Simulation summary

Nb2PtTe4 [No. 12]; r2SCAN; conventional cell volume (14 atoms) 336.0 Å³; volume per atom 24.00 Å³
LiZn2ScSe4 [No. 121]; MACE-MPA-0 (machine-learned potential); volume of the conventional unit cell (16 atoms) 400.1 Å³; volume per atom 25.01 Å³
IrPtNiAl3 [P4mm]; PET-OMat-S (machine-learned potential); volume of the unit cell (Z = 1) 81.06 Å³; volume per atom 13.51 Å³
KGaBiSb2As [Pnma]; r2SCAN+rVV10; unit cell volume (24 atoms) 735.1 Å³; volume per atom 30.63 Å³